Simulation summary

* YScInN3 (yttrium scandium indium nitride) (C2/m): GGA-PBEsol unit cell volume (24 atoms) 305.5 Å³
* Tl2HfI5Br (I4mm): r²SCAN+rVV10 unit cell volume 699.3 Å³, number of atoms in the cell 18
* YAgSi (yttrium silver silicide) (P-62m): r²SCAN unit cell volume 179.9 Å³, number of formula units Z 3
* BaNb(BO3)2 (R-3): r²SCAN unit cell volume (hexagonal axes, Z = 3) 383.4 Å³
* LiMg2Cd3O8 (lithium magnesium cadmium oxide) (R3m): GGA-PBEsol unit cell volume (hexagonal axes) 519.5 Å³, number of atoms in the cell 42, volume per atom 12.37 Å³
* Ti6CuGa intermetallic (P4/mmm): r²SCAN unit cell volume 257.3 Å³, number of formula units Z 2
* Ag2ZnIn2S5 (C2221): r²SCAN unit cell volume 939.2 Å³, number of formula units Z 4, volume per atom 23.48 Å³
* Ag2CuAl2 intermetallic (C2/m): PET-OMat-S (machine-learned potential) unit cell volume (10 atoms) 155.8 Å³
* ZnInAlO4 (zinc indium aluminum oxide) (R3m): PET-OMat-S (machine-learned potential) unit cell volume (hexagonal axes) 243.8 Å³, number of formula units Z 3
* Rh2CdIn intermetallic (P4/mmm): r²SCAN unit cell volume (4 atoms) 65.16 Å³
* Ba3Ce2NpN6 (barium cerium neptunium nitride) (C2/m): r²SCAN unit cell volume 435.8 Å³, number of atoms in the cell 24
* MgZn3Cl8 (magnesium zinc chloride) (P1): SevenNet-l3i5 (machine-learned potential) unit cell volume 366.8 Å³, number of formula units Z 1
* HgZn7Se8 (Pm): GGA-PBE unit cell volume 391.1 Å³, number of atoms in the cell 16
* Sc3SnB (scandium tin boride) (Pm-3m): r²SCAN unit cell volume (5 atoms) 100.3 Å³
* hcp aluminum: r²SCAN unit cell volume 32.05 Å³, number of atoms in the cell 2
* antimony (Pm-3m): GGA-PBE unit cell volume (1 atom) 30.09 Å³